DFT results

Q: What does r2SCAN+U+rVV10 give for tetragonal Cs2 Ni1 O2 (I4/mmm)?
A: The bulk modulus is 29 GPa.

Task: estimate the r2SCAN+U result for MgV4O8 (Cm).
Answer: energy above hull 95 meV/atom and density 3.96 g/cm³

Q: What does DFT-r2SCAN give for monoclinic Au4 In1 Sc1 (C2/m)?
A: The electrons per atom (filled shells, In 5p) is 2.4 and the band centre from the Fermi level (filled shells, In 5p) is -3.93 eV.

Q: What does DFT-r2SCAN give for a neutral Ca interstitial in Ca2Pt3AlGe4 (P-4m2) (30-atom cell)?
A: The largest shift of a host atom is 1.308 Å.